Calculated properties

Ag<sub>2</sub>CuInS<sub>4</sub> [I-4, No. 82] by DFT (r2SCAN) → 16 component of the elastic stiffness tensor in Voigt notation -1.1 GPa
AgAu<sub>4</sub>In [Cmmm, No. 65] by DFT (r2SCAN) (remark: elastically unstable) → 11 component of the elastic stiffness tensor in Voigt notation 160 GPa, 12 component of the elastic stiffness tensor in Voigt notation 119 GPa, 13 component of the elastic stiffness tensor in Voigt notation 70.8 GPa, 22 component of the elastic stiffness tensor in Voigt notation 167 GPa, 23 component of the elastic stiffness tensor in Voigt notation 126 GPa, 33 component of the elastic stiffness tensor in Voigt notation 169 GPa